Calculated properties

With PBEsol, we obtain for wurtzite cadmium selenide a unit cell volume (4 atoms) of 112.2 Å³.
Calculations on Ni2CuIn3 (space group P-3m1) with PET-OMat-S (machine-learned potential) yield a unit cell volume of 96.02 Å³ and a number of atoms in the cell of 6.
Calculations on rocksalt tin antimonide (space group Fm3̄m, cubic) with WC yield a unit cell volume of 226.7 Å³, a number of atoms in the cell of 8 and a volume per atom of 28.33 Å³.
With PBEsol, we obtain for Zn₄N₂BrI (space group R3̄m, rhombohedral) a unit cell volume (hexagonal axes) of 364.7 Å³ and a number of formula units Z of 3.
Calculations on Pb₂TaO₄ (space group I4/mmm, tetragonal) with HSE06 yield a unit cell volume (14 atoms) of 213.1 Å³ and a volume per atom of 15.22 Å³.
With EAM (force field), we obtain for Ti₄Mo (space group P2₁/m, monoclinic) (remark: doubtful: it relaxed to a cell whose proportions differ from the given one's by over 8%) a unit cell volume of 172.9 Å³ and a number of formula units Z of 2.
Calculations on NaO₂Cl (space group C2/c, monoclinic) with PBEsol yield a unit cell volume of 240.7 Å³ and a number of atoms in the cell of 16.
Calculations on cubic calcium metatantalate with r²SCAN yield a unit cell volume (36 atoms) of 471.2 Å³.
With HSE06, we obtain for YInF₆ (space group Fm3̄m, cubic) a unit cell volume of 612.2 Å³ and a number of formula units Z of 4.
With r²SCAN, we obtain for CuSc₅S₈ (space group F4̄3m, cubic) a unit cell volume (56 atoms) of 1183 Å³.
With r²SCAN, we obtain for Co₂FeAl (space group Fm3̄m, cubic) a unit cell volume of 181.1 Å³ and a number of atoms in the cell of 16.
Calculations on In4PAs2Sb (space group R3m) with GFN1-xTB (tight binding) yield a unit cell volume (hexagonal axes) of 698.6 Å³ and a number of atoms in the cell of 24.
With PBEsol, we obtain for Pb3MgS4 (space group P4/mmm) a unit cell volume (8 atoms) of 192.3 Å³.
Calculations on Cu6AlBi (space group Pmm2) with r²SCAN yield a unit cell volume of 112.3 Å³ and a number of formula units Z of 1.
Calculations on Ag₆TeS₆ (space group R3̄m, rhombohedral) with PBEsol yield a unit cell volume (hexagonal axes, Z = 3) of 789.1 Å³ and a volume per atom of 20.23 Å³.
With r²SCAN, we obtain for BaSrCa2Au (space group P4/mmm) a unit cell volume of 218.3 Å³ and a number of atoms in the cell of 5.
With PBEsol, we obtain for YZrNi₄Ga₂ (space group P6̄m2, hexagonal) a unit cell volume (Z = 1) of 119.6 Å³.
Calculations on LaAuGa₂Al₄ (space group P4/mmm, tetragonal) with r²SCAN yield a unit cell volume (Z = 1) of 155.1 Å³.
With PET-OMATPES (a learned potential that was trained on r²SCAN), at its own relaxed structure and not DFT's, we obtain for rocksalt thorium monosulfide a unit cell volume (Z = 4) of 187.2 Å³.
Calculations on CeIrSi₃ (space group I4mm, tetragonal) with MACE-MPA-0 (machine-learned potential) yield a unit cell volume (10 atoms) of 176.4 Å³.
Calculations on Hf₂Ge₃O₁₀ (space group C2/m, monoclinic) with PBEsol yield a unit cell volume (Z = 2) of 320.3 Å³.
With PET-OMAD-S (machine-learned potential), we obtain for NbMoRuC (space group P6̄m2, hexagonal) a unit cell volume (8 atoms) of 104.3 Å³.
With r²SCAN+D3(BJ), we obtain for As2Se3 (space group Pnma) a unit cell volume of 493.7 Å³ and a number of atoms in the cell of 20.
With r²SCAN+rVV10, we obtain for Li8Mn2ON4 (space group I4/m) a unit cell volume (30 atoms) of 260.7 Å³.